Calculated properties

| Crystal | Space group | Functional | Result |
|---|---|---|---|
| Ba5Zn2 | C2/c | r²SCAN | orbital-resolved DOS at E_F for Ba 5d (eV⁻¹ per Ba atom) 0.93; orbital-resolved DOS at E_F for Zn 3d (eV⁻¹ per Zn atom) 0.003 |
| PdZr2Te4 | C2/m | r2SCAN+rVV10 | orbital-resolved DOS at E_F for Pd 4d (eV⁻¹ per Pd atom) 0.36; orbital-resolved DOS at E_F for Zr 4d (eV⁻¹ per Zr atom) 0.31; orbital-resolved DOS at E_F for Te 5s (eV⁻¹ per Te atom) 0.013; orbital-resolved DOS at E_F for Te 5p (eV⁻¹ per Te atom) 0.20 |
| TiRhGe | #62 | r²SCAN | orbital-resolved DOS at E_F for Ti 3d (eV⁻¹ per Ti atom) 1.36; orbital-resolved DOS at E_F for Rh 4d (eV⁻¹ per Rh atom) 0.66; orbital-resolved DOS at E_F for Ge 4s (eV⁻¹ per Ge atom) 0.011; orbital-resolved DOS at E_F for Ge 4p (eV⁻¹ per Ge atom) 0.25 |
| Ti₇VN₈ | #225 | r²SCAN | orbital-resolved DOS at E_F for Ti 3d (eV⁻¹ per Ti atom) 0.62; orbital-resolved DOS at E_F for V 3d (eV⁻¹ per V atom) 0.54; orbital-resolved DOS at E_F for N 2p (eV⁻¹ per N atom) 0.099 |
| YGa₃Al₂ | #15 | r²SCAN | orbital-resolved DOS at E_F for Y 4d (eV⁻¹ per Y atom) 0.32; orbital-resolved DOS at E_F for Ga 4s (eV⁻¹ per Ga atom) 0.044; orbital-resolved DOS at E_F for Ga 4p (eV⁻¹ per Ga atom) 0.15; orbital-resolved DOS at E_F for Al 3p (eV⁻¹ per Al atom) 0.19 |
| Nb₆GaSb | #200 | r²SCAN | orbital-resolved DOS at E_F for Nb 4d (eV⁻¹ per Nb atom) 1.35; orbital-resolved DOS at E_F for Ga 4s (eV⁻¹ per Ga atom) 0.034; orbital-resolved DOS at E_F for Ga 4p (eV⁻¹ per Ga atom) 0.46; orbital-resolved DOS at E_F for Sb 5s (eV⁻¹ per Sb atom) 0.029; orbital-resolved DOS at E_F for Sb 5p (eV⁻¹ per Sb atom) 0.20 |
| Pd₂Ag₅ | #15 | r²SCAN | orbital-resolved DOS at E_F for Pd 4d (eV⁻¹ per Pd atom) 0.27; orbital-resolved DOS at E_F for Ag 4d (eV⁻¹ per Ag atom) 0.042 |
| CaIn₂SnTe₄ | #10 | r2SCAN+rVV10 | orbital-resolved DOS at E_F for Te 5p (eV⁻¹ per Te atom) 0.40 |
| SrLaPt₂Ge₄ | #38 | r²SCAN | orbital-resolved DOS at E_F for Sr 4d (eV⁻¹ per Sr atom) 0.29; orbital-resolved DOS at E_F for La 5d (eV⁻¹ per La atom) 0.48; orbital-resolved DOS at E_F for La 4f (eV⁻¹ per La atom) 0.089; orbital-resolved DOS at E_F for Pt 5d (eV⁻¹ per Pt atom) 0.25; orbital-resolved DOS at E_F for Ge 4s (eV⁻¹ per Ge atom) 0.065; orbital-resolved DOS at E_F for Ge 4p (eV⁻¹ per Ge atom) 0.30 |
| VWCr₂ | #123 | r²SCAN | orbital-resolved DOS at E_F for V 3d (eV⁻¹ per V atom) 0.54; orbital-resolved DOS at E_F for W 5d (eV⁻¹ per W atom) 0.25; orbital-resolved DOS at E_F for Cr 3d (eV⁻¹ per Cr atom) 0.42 |
| Nb₂Ni₄Zn₃ | #164 | r²SCAN | orbital-resolved DOS at E_F for Nb 4d (eV⁻¹ per Nb atom) 1.23; orbital-resolved DOS at E_F for Ni 3d (eV⁻¹ per Ni atom) 0.73; orbital-resolved DOS at E_F for Zn 3d (eV⁻¹ per Zn atom) 0.012 |
| Ca₆Ag₂N | #14 | r²SCAN | orbital-resolved DOS at E_F for Ca 3d (eV⁻¹ per Ca atom) 0.39; orbital-resolved DOS at E_F for Ag 4d (eV⁻¹ per Ag atom) 0.018; orbital-resolved DOS at E_F for N 2p (eV⁻¹ per N atom) 0.078 |